DFT results

[r²SCAN] Rh₃Zn₇ (space group C2/m): distance to the convex hull = 14 meV/atom, E_coh per atom = 3.06 eV/atom, total DOS at the Fermi energy = 0.26 per eV per atom, bare Sommerfeld coefficient = 6.2 mJ/(mol K²), ρ = 9.43 g/cm3